When cerium tetraboride (P4/mbm) is calculated with BLYP, the cell volume V is 216.8 Å³, the number of atoms in the cell is 20 and the volume per atom is 10.84 Å³. When Li₂Fe(O₂)(PO₄) (P2₁/m) is calculated with r2SCAN+U, the cell volume V is 197.6 Å³ and the number of atoms in the cell is 20. When the Mg-Sc-Co compound Mg₃Sc₂Co₂ (P2/m) is calculated with PBEsol, the cell volume V (7 atoms) is 131.1 Å³. When gold gallium telluride (AuGaTe₂) (P1) is calculated with SevenNet-0+D3(BJ) (machine-learned potential), the cell volume V is 217.0 Å³ and the number of atoms in the cell is 8. When the V-Ni-Ga compound VNi₂Ga (P4/mmm) is calculated with r²SCAN, the cell volume V is 47.23 Å³ and the number of atoms in the cell is 4. We ran LAK on the Cu-Al compound Cu₂Al₃ (P3̄m1) and found that its cell volume V is 74.49 Å³ and its number of formula units Z is 1. When Bi₇O₅F₁₁ (C2) is calculated with PBE+D3, the cell volume V (46 atoms) is 695.1 Å³. We ran r²SCAN on KLuO2 (R-3m) and found that its cell volume V (hexagonal axes) is 183.8 Å³ and its number of atoms in the cell is 12. When PdCoNi2B4 (Pm) is calculated with LDA, the cell volume V (Z = 1) is 65.67 Å³ and the volume per atom is 8.209 Å³. We ran rev-vdW-DF2 on V2Sn3S6Se4 (P3m1) and found that its cell volume V is 330.9 Å³ and its number of atoms in the cell is 15. When open-framework elemental silicon (Si24) is calculated with PBEsol, the cell volume V is 517.6 Å³ and the number of atoms in the cell is 24. When Na₂SrMnV₂O₈ (P2₁/c) is calculated with r2SCAN+U, the cell volume V is 734.7 Å³ and the number of formula units Z is 4.